Simulation summary

crystal  space group  theory  result  lab value
LuInO3  P63cm  DFT-r2SCAN  shear modulus 65.3 GPa; Young's modulus 173 GPa; Poisson ratio 0.33; density 8.29 g/cm³; hydrostatic bulk modulus 166 GPa; universal anisotropy index 0.14  density 8.3 g/cm³
Ho3BiS6  Ia-3  DFT-r2SCAN  shear modulus 27 GPa; Young's modulus 71 GPa  -